{"formula": "In4GaP3As2", "sg": "No. 44", "xc": "HSE06", "calculated band-gap energy [eV]": 0.99}
{"formula": "BaSrAsCl", "sg": "R3m", "xc": "HSE06", "calculated band-gap energy [eV]": 1.85}
{"formula": "Zn2OSe", "sg": "No. 122", "xc": "HSE06", "calculated band-gap energy [eV]": 1.83}
{"formula": "wurtzite AlN", "sg": "P63mc", "xc": "PBEsol+D3(BJ)", "calculated band-gap energy [eV]": 4.14, "observed": "band gap = 6.3 eV (hexagonal)"}
{"formula": "Sr-Mg-Zn-Ga compound SrMgZn2Ga2", "sg": "No. 164", "xc": "HSE06", "calculated band-gap energy [eV]": 0.00}
{"formula": "MgHfNbC", "sg": "P2/m", "xc": "PBEsol+DMFT", "calculated band-gap energy [eV]": 0.00}
{"formula": "Mo2TiS3Se3", "sg": "No. 146", "xc": "HSE06", "calculated band-gap energy [eV]": 0.00}
{"formula": "AcRh(BO3)2", "sg": "R-3", "xc": "HSE06", "calculated band-gap energy [eV]": 3.80}
{"formula": "SnGe3Si6", "sg": "I-4m2", "case": "-3% uniaxial strain along [110], other dimensions held", "xc": "PBE0", "calculated band-gap energy [eV]": 1.22}
{"formula": "TiIr7", "sg": "Fm-3m", "case": "-2% biaxial strain in the (001) plane", "xc": "HISS+SOC", "calculated band-gap energy [eV]": 0.00}
{"formula": "sodium potassium selenide (NaKSe)", "sg": "No. 216", "xc": "sX-LDA", "calculated band-gap energy [eV]": 2.40}
{"formula": "C18H10Ca2CuO14", "sg": "No. 2", "xc": "HSE06", "calculated band-gap energy [eV]": 3.58}
{"formula": "Ba-Ir-Ni-Zn compound BaIrNiZn", "sg": "No. 160", "xc": "r²SCAN+rVV10", "calculated band-gap energy [eV]": 0.00}
{"formula": "Ce2TeS2", "sg": "P-3m1", "xc": "HSE06", "calculated band-gap energy [eV]": 2.20}
{"formula": "Y-Ag-Pb compound YAgPb", "sg": "No. 189", "xc": "r2SCAN", "calculated band-gap energy [eV]": 0.00}
{"formula": "cesium aluminum hafnium fluoride (CsAl2Hf2F15)", "sg": "No. 5", "xc": "HSE06", "calculated band-gap energy [eV]": 9.50}
{"formula": "yttrium nickel copper arsenide (Y2Ni4CuAs3)", "sg": "No. 115", "xc": "r2SCAN", "calculated band-gap energy [eV]": 0.00}
{"formula": "rubidium actinium uranium telluride (Rb3AcU2Te6)", "sg": "No. 12", "xc": "HSE06", "calculated band-gap energy [eV]": 0.98}
{"formula": "cesium copper niobium telluride (Cs2Cu2NbTe4)", "sg": "No. 21", "xc": "HSE06", "calculated band-gap energy [eV]": 0.24}
{"formula": "zinc aluminate spinel", "sg": "No. 227", "case": "ε_biax = +1.2% in the (111) plane", "xc": "evGW0@PBEsol", "calculated band-gap energy [eV]": 6.62}
{"formula": "C6H16O14", "sg": "No. 2", "case": "P = 2 GPa", "xc": "GW (G₀W₀@HSE06)", "calculated band-gap energy [eV]": 8.60}
{"formula": "Li-Pd compound LiPd2", "sg": "No. 227", "xc": "PBEsol", "calculated band-gap energy [eV]": 0.00}
{"formula": "Fe-Al compound Fe7Al", "sg": "No. 139", "case": "ε_biax = +3.6% in the (001) plane", "xc": "WC", "calculated band-gap energy [eV]": 0.00}
{"formula": "Cs3K2TlF6", "sg": "C2/m", "xc": "HSE06", "calculated band-gap energy [eV]": 5.31}